rhombohedral Ti12Nb6Ir [#148] | DFT-r2SCAN | width of the hyperbolic region: 0.00 eV | absorptive part ε_2 of the interband dielectric function averaged from 800 to 2500 nm: 63
monoclinic Ti5TaNb2 [#8] | DFT-r2SCAN | width of the hyperbolic region: 0.00 eV | absorptive part ε_2 of the interband dielectric function averaged from 800 to 2500 nm: 52
orthorhombic MgIn2Sn3 [#65] | DFT-r2SCAN | width of the hyperbolic region: 0.00 eV | absorptive part ε_2 of the interband dielectric function averaged from 800 to 2500 nm: 56
rhombohedral ScZr3Mo8 [#160] | DFT-r2SCAN | width of the hyperbolic region: 0.00 eV | absorptive part ε_2 of the interband dielectric function averaged from 800 to 2500 nm: 46
Hf6RhSb2 [P-62m] | DFT-r2SCAN | width of the hyperbolic region: 0.00 eV | absorptive part ε_2 of the interband dielectric function averaged from 800 to 2500 nm: 30
tetragonal MgXe2 [#129] | r²SCAN+rVV10 | width of the hyperbolic region: 2.00 eV | absorptive part ε_2 of the interband dielectric function averaged from 800 to 2500 nm: 9.5
Zr6MoZn [I4/mmm] | DFT-r2SCAN | width of the hyperbolic region: 0.00 eV | absorptive part ε_2 of the interband dielectric function averaged from 800 to 2500 nm: 54
orthorhombic Sr3Zn9Ga2 [#71] | DFT-r2SCAN | width of the hyperbolic region: 0.00 eV | absorptive part ε_2 of the interband dielectric function averaged from 800 to 2500 nm: 53
orthorhombic NbV2Mo [#51] | DFT-r2SCAN | width of the hyperbolic region: 0.00 eV | absorptive part ε_2 of the interband dielectric function averaged from 800 to 2500 nm: 54
rhombohedral Ca2Ni3Rh [#166] | DFT-r2SCAN | width of the hyperbolic region: 0.00 eV | absorptive part ε_2 of the interband dielectric function averaged from 800 to 2500 nm: 48
tetragonal Ta6WRh [#139] | DFT-r2SCAN | width of the hyperbolic region: 0.00 eV | absorptive part ε_2 of the interband dielectric function averaged from 800 to 2500 nm: 48
orthorhombic LaRh2Sn [#59] | DFT-r2SCAN | width of the hyperbolic region: 0.05 eV | absorptive part ε_2 of the interband dielectric function averaged from 800 to 2500 nm: 35
monoclinic Ca2InBi6 [#12] | r²SCAN+rVV10 | width of the hyperbolic region: 0.00 eV | absorptive part ε_2 of the interband dielectric function averaged from 800 to 2500 nm: 49
orthorhombic Pd4Au5 [#71] | DFT-r2SCAN | width of the hyperbolic region: 0.00 eV | absorptive part ε_2 of the interband dielectric function averaged from 800 to 2500 nm: 30
monoclinic CaY2Ni4Ga2 [#12] | DFT-r2SCAN | width of the hyperbolic region: 0.00 eV | absorptive part ε_2 of the interband dielectric function averaged from 800 to 2500 nm: 38
orthorhombic Y3IrAg2 [#65] | DFT-r2SCAN | width of the hyperbolic region: 0.00 eV | absorptive part ε_2 of the interband dielectric function averaged from 800 to 2500 nm: 24